Within PBE, H-phase Ti$_{2}$AlN is found to have a density of states within about 0.2 eV of the Fermi level of 0.462 states/eV per atom.
Measurements on unstrained TiN (Fm-3m) find a plasma energy of 7 eV. rock salt TiN (-3.6% [110] uniaxial strain, lateral dimensions fixed) was studied in PBE, where its density of states within about 0.2 eV of the Fermi level equals 0.409 states/eV per atom, its mean Fermi velocity equals 7.109 10⁵ m/s, its Drude plasma energy (mean over directions) equals 7.849 eV, its resistivity times mean free path, ρλ (mean over directions) equals 5.954 10⁻¹⁶ Ω m², its energy relative to the unstrained cell equals 21.90 meV/atom and its uniaxial stress, positive in tension equals -20.95 GPa.
B2 C1 La1 Rh2 [I4/mmm] was studied in PBEsol, where its density of states within about 0.2 eV of the Fermi level equals 0.378 states/eV per atom.
Within PBEsol, Al2 Ti1 [Immm] is found to have a density of states within about 0.2 eV of the Fermi level of 0.958 states/eV per atom and a mean Fermi velocity of 3.218 10⁵ m/s.
Al3 Cu2 [P-3m1] (-1% biaxial strain parallel to (0001)) was studied in rVV10, where its density of states within about 0.2 eV of the Fermi level equals 0.278 states/eV per atom, its energy relative to the unstrained cell equals 2.372 meV/atom and its mean in-plane stress, positive in tension equals -2.421 GPa.
ZrB2 [P6/mmm] (on the lattice of TiB2) was studied in PBEsol, where its density of states within about 0.2 eV of the Fermi level equals 0.094 states/eV per atom, its Drude plasma energy (mean over directions) equals 4.843 eV, its Drude plasma energy (in the basal plane) equals 5.009 eV, its resistivity times mean free path, ρλ (mean over directions) equals 20.73 10⁻¹⁶ Ω m², its resistivity times mean free path, ρλ (in the basal plane) equals 18.98 10⁻¹⁶ Ω m² and its resistivity times mean free path, ρλ (along c) equals 25.43 10⁻¹⁶ Ω m².
Within PBEsol, Hf1 N2 Nb1 [P4/mmm] is found to have a density of states within about 0.2 eV of the Fermi level of 0.423 states/eV per atom.
CrB-type CaSi was studied in revTPSS, where its density of states within about 0.2 eV of the Fermi level equals 0.453 states/eV per atom.
AlMoN2 [P-3m1] (on the lattice of CrMoN2) was studied in PBE, where its density of states within about 0.2 eV of the Fermi level equals 0.274 states/eV per atom and its mean Fermi velocity equals 6.286 10⁵ m/s.
Within LDA (VWN), gray tin (Sn) (+4.5% biaxial strain parallel to (001)) is found to have a density of states within about 0.2 eV of the Fermi level of 0.139 states/eV per atom.
Within PBEsol, Ag2 Sc1 [I4/mmm] is found to have a density of states within about 0.2 eV of the Fermi level of 0.394 states/eV per atom, a mean Fermi velocity of 5.190 10⁵ m/s, a shear modulus (Hill average) of 41.69 GPa, a Young's modulus (Hill average) of 110.4 GPa, an elastic constant C11 of 125.8 GPa and an elastic constant C12 of 104.2 GPa.
fcc Ag (external pressure of 15 GPa) was studied in SCC-DFTB (tight binding), where its density of states within about 0.2 eV of the Fermi level equals 0.303 states/eV per atom and its mean Fermi velocity equals 12.44 10⁵ m/s.
Within PBE+SOC, CoAl4 [I4/m] is found to have a density of states within about 0.2 eV of the Fermi level of 0.465 states/eV per atom.
Cu1 Ru1 [P-6m2] was studied in PBEsol, where its density of states within about 0.2 eV of the Fermi level equals 1.228 states/eV per atom and its mean Fermi velocity equals 3.709 10⁵ m/s.
C1 Hf1 N2 Ti2 [P-3m1] was studied in PBEsol, where its density of states within about 0.2 eV of the Fermi level equals 0.332 states/eV per atom, its shear modulus (Hill average) equals 187.1 GPa, its Young's modulus (Hill average) equals 454.6 GPa, its elastic constant C11 equals 500.2 GPa, its elastic constant C12 equals 122.2 GPa and its elastic constant C13 equals 164.3 GPa.
hcp Hf was studied in r2SCAN, where its density of states within about 0.2 eV of the Fermi level equals 0.693 states/eV per atom and its mean Fermi velocity equals 4.389 10⁵ m/s.